Simulation summary

formula	symmetry	system	method	remark	result
Hg6SSeTe4	P3m1, #156	-	PET-MAD-S 1.6 (machine-learned potential)	without LO-TO splitting	top optical phonon 239 cm-1
AsSeI	P2$_{1}$/c, no. 14	positive charge carriers (holes)	HSE06 + spin-orbit coupling	-	highest power factor over relaxation time (300 K) 12 ×10¹⁰ W/(m K² s); highest power factor over relaxation time (600 K) 19 ×10¹⁰ W/(m K² s); highest power factor over relaxation time (900 K) 27 ×10¹⁰ W/(m K² s)